Calculated properties

We ran diffusion Monte Carlo on cohesion (with LDA's fixed nodes, against r2SCAN) on PbFCl-type strontium fluoride chloride and found that its DMC correction to the cohesive energy is 0.02 eV/atom.
When LiCaPO₄ (lithium calcium phosphate) (space group P6₁, hexagonal) is calculated with diffusion Monte Carlo on cohesion (with LDA's fixed nodes, against r2SCAN), the DMC correction to the cohesive energy is -0.03 eV/atom.